Computed values

When AgScTe2O8 [Cmmm] (at 300 K) is calculated with DFT-r2SCAN, the median speed of heat-carrying phonons along the highest-κ direction is 2.8 km s⁻¹ and the median lifetime of phonons carrying heat along the best-conducting direction is 3.3 ps. We ran DFT-r2SCAN on orthorhombic Co3Cs2S4 [Ibam] (300 K) and found that its median heat-carrier speed in the least thermally conductive direction is 1.6 km s⁻¹ and its median relaxation time of heat-carrying phonons along the lowest-κ direction is 17 ps. When ZnMn3O7 [R-3] (at 600 K) is calculated with r2SCAN+U, the median heat-carrier speed in the least thermally conductive direction is 3.0 km s⁻¹ and the median relaxation time of heat-carrying phonons along the lowest-κ direction is 32 ps. When BaAlGeH [P3m1] (at 600 K) is calculated with DFT-r2SCAN, the median group speed of heat-conducting phonon modes is 2.3 km s⁻¹. When V2AlC MAX phase [P63/mmc] (at 300 K) is calculated with DFT-r2SCAN, the median heat-carrier speed in the least thermally conductive direction is 2.1 km s⁻¹ and the median relaxation time of heat-carrying phonons along the lowest-κ direction is 22 ps. When LaZnSbO [P4/nmm] (at 300 K) is calculated with DFT-r2SCAN, the median speed of heat-carrying phonons along the highest-κ direction is 1.8 km s⁻¹ and the median lifetime of phonons carrying heat along the best-conducting direction is 7.2 ps. When monoclinic URbO3Cl [P21/m] (300 K) is calculated with DFT-r2SCAN, the median speed of heat-carrying phonons along the highest-κ direction is 1.8 km s⁻¹ and the median lifetime of phonons carrying heat along the best-conducting direction is 1.4 ps. When monoclinic ZrSeS2 [P21/m] (300 K) is calculated with r2SCAN+rVV10, the median heat-carrier speed in the least thermally conductive direction is 1.4 km s⁻¹ and the median relaxation time of heat-carrying phonons along the lowest-κ direction is 76 ps. When NaCaIrH6 [F-43m] (at 300 K) is calculated with DFT-r2SCAN, the median group speed of heat-conducting phonon modes is 2.3 km s⁻¹. We ran DFT-r2SCAN on tetragonal SrNa2P4O12 [P4/nbm] (300 K) and found that its median group speed of heat-conducting phonon modes is 2.8 km s⁻¹. When hexagonal Tl3PO4 [P63] (300 K) is calculated with DFT-r2SCAN, the median group speed of heat-conducting phonon modes is 1.2 km s⁻¹. When P2Se [P21/m] (at 600 K) is calculated with r2SCAN+rVV10, the median speed of heat-carrying phonons along the highest-κ direction is 2.5 km s⁻¹ and the median lifetime of phonons carrying heat along the best-conducting direction is 5.2 ps. When 2H-NbLiS2 (300 K) is calculated with DFT-r2SCAN, the median speed of heat-carrying phonons along the highest-κ direction is 2.9 km s⁻¹ and the median lifetime of phonons carrying heat along the best-conducting direction is 12 ps. We ran r2SCAN+U+rVV10 on CdI2-type NiO2 (300 K) and found that its median heat-carrier speed in the least thermally conductive direction is 1.5 km s⁻¹ and its median relaxation time of heat-carrying phonons along the lowest-κ direction is 31 ps. We ran DFT-r2SCAN on triclinic AuZnF5 [P-1] (300 K) and found that its median speed of heat-carrying phonons along the highest-κ direction is 1.8 km s⁻¹ and its median lifetime of phonons carrying heat along the best-conducting direction is 5.3 ps. When RbCr3S3 [P63/m] (at 300 K) is calculated with DFT-r2SCAN, the median speed of heat-carrying phonons along the highest-κ direction is 2.0 km s⁻¹ and the median lifetime of phonons carrying heat along the best-conducting direction is 3.7 ps. When hexagonal Be3ZnRbF9 [P-6c2] (300 K) is calculated with DFT-r2SCAN, the median group speed of heat-conducting phonon modes is 2.0 km s⁻¹. We ran DFT-r2SCAN on La2CuAlS5 [Cmc21] (at 300 K) and found that its median speed of heat-carrying phonons along the highest-κ direction is 1.7 km s⁻¹ and its median lifetime of phonons carrying heat along the best-conducting direction is 4.7 ps. When orthorhombic VCu2KS4 [Ama2] (300 K) is calculated with DFT-r2SCAN, the median heat-carrier speed in the least thermally conductive direction is 1.3 km s⁻¹ and the median relaxation time of heat-carrying phonons along the lowest-κ direction is 11 ps. We ran r2SCAN+rVV10 on Cs2Cr2USe6 [C2/m] (at 600 K) and found that its median speed of heat-carrying phonons along the highest-κ direction is 1.3 km s⁻¹ and its median lifetime of phonons carrying heat along the best-conducting direction is 4.6 ps. When PbFCl-type TbOCl (600 K) is calculated with DFT-r2SCAN, the median heat-carrier speed in the least thermally conductive direction is 1.2 km s⁻¹ and the median relaxation time of heat-carrying phonons along the lowest-κ direction is 2.5 ps. When monoclinic Cr2CaSe4 [P2/m] (300 K) is calculated with DFT-r2SCAN, the median heat-carrier speed in the least thermally conductive direction is 1.3 km s⁻¹ and the median relaxation time of heat-carrying phonons along the lowest-κ direction is 7.8 ps. We ran r2SCAN+rVV10 on monoclinic Tl2B2Se7 [C2/c] (600 K) and found that its median heat-carrier speed in the least thermally conductive direction is 0.90 km s⁻¹ and its median relaxation time of heat-carrying phonons along the lowest-κ direction is 7.3 ps. When InSbSe [Cm] (at 600 K) is calculated with r2SCAN+rVV10, the median speed of heat-carrying phonons along the highest-κ direction is 1.3 km s⁻¹ and the median lifetime of phonons carrying heat along the best-conducting direction is 10 ps.